First-principles data

[hybrid DFT (HSE06)] Cs2NaTi3F12 (R-3m): max. abs. magnetic moment per Ti atom (within atomic spheres) = 0.70 μ_B